r2SCAN run on HfMo2SiC4 [P3m1, no. 156] finished: unit cell volume (Z = 1) = 102.1 Å³
OFR2 run on InGa3PSb3 [Cm, no. 8] finished: cell volume = 357.2 Å³, number of formula units Z = 2
PET-OMat-S (machine-learned potential) run on MgHg3S2Se2 [Fmm2, no. 42] finished: conventional cell volume = 889.3 Å³, number of formula units Z = 4
PBEsol run on Ca2PoTe [P4/mmm, no. 123] finished: conventional cell volume = 129.7 Å³, number of formula units Z = 1, volume per atom = 32.43 Å³